DFT results

BGaP2 (R3m) (uniaxial strain ∥ [11-20]: +3%) was studied in HSE06@PBE, where its computed minimum direct band gap equals 1.769 eV.

Rb2HgO2 (I4/mmm) (on the lattice of Cs2HgO2) was studied in PBE, where its computed minimum direct band gap equals 1.877 eV.